layered hexagonal MgMoN₂, O-on-N substitution, in the growth that favours it most / r2SCAN with HSE06 band edges (remark: further charges may be stable) / formation energy with Fermi level at valence band top (charge -1): 3.19 eV
Ca4Si2O7F2 (space group P21/c), S on F's site, site 4e at 0.43 0.51 0.6, in the growth that favours it most / r2SCAN with HSE06 band edges / formation energy with Fermi level at valence band top (charge 0): 2.97 eV / formation energy with Fermi level at valence band top (charge -1): 5.22 eV
PtTeSe₄ (space group C2/m), Co-on-Te substitution, in the growth that favours it most / r2SCAN+rVV10 with HSE06 band edges / formation energy with Fermi level at valence band top (charge 0): 0.17 eV / formation energy with Fermi level at valence band top (charge -1): 0.17 eV
Zn₃TeS₂ (space group Cc), S vacancy, site 4a at 0.4 0.26 0.64, in the growth that favours it most / r2SCAN with HSE06 band edges / formation energy with Fermi level at valence band top (charge +2): -0.33 eV / formation energy with Fermi level at valence band top (charge +1): 1.32 eV / formation energy with Fermi level at valence band top (charge 0): 2.06 eV / formation energy with Fermi level at valence band top (charge -1): 4.13 eV / formation energy with Fermi level at valence band top (charge -2): 5.95 eV / formation energy with Fermi level at valence band top (charge -3): 9.27 eV